Computed values

* CsGaH4 (F-43m): GGA-PBEsol volume of the conventional unit cell (Z = 4) 457.9 Å³
* In2CO (P-6m2): PET-OMAD-S (machine-learned potential) volume of the conventional unit cell 61.49 Å³, number of atoms in the cell 4, volume per atom 15.37 Å³